First-principles data

At the r²SCAN with spin–orbit coupling level, CB electrons in Y₂BaO₄ in Pnma, orthorhombic shows a thermoelectric power at room temperature and a carrier density of 1e+18 cm⁻³ of -455 μV/K, a thermoelectric power at room temperature and a carrier density of 1e+19 cm⁻³ of -261 μV/K and a thermoelectric power at room temperature and a carrier density of 1e+20 cm⁻³ of -98 μV/K.
At the r²SCAN level, GaTa₅Ge₂ in I4/mcm, tetragonal shows an absorptive part ε2 of the interband dielectric function averaged from 800 to 2500 nm of 33.
According to HSE06, the (010) surface of PbTi2O5 in Pmmn (ending in O over Ti, O and PbO, from the bulk band edges) has a surface ionization potential of 6.7 eV.
At the PBEsol with spin–orbit coupling level, PbPt₅Si in P4/mmm, tetragonal shows a plasma energy ħω_p of 2.3 eV, a root mean square electron velocity on the Fermi surface of 0.43 ×10⁶ m/s, a DOS at EF summed over both spin channels of 0.18 per eV per atom, a λ of 0.17, an electron–phonon transport coupling constant λtr of 0.16 and an energy below which phonons contribute 50% of the transport coupling constant λtr of 9.3 meV.